Computed values

PBEsol run on C6MgN6O6Sr2 (space group No. 148) finished: static k value = 9
r2SCAN run on Wadsley–Roth Nb9O25P (space group No. 82) finished: in-plane (ab) electron effective mass = 2.6 m₀, electron effective mass me* along the c direction = 0.79 m₀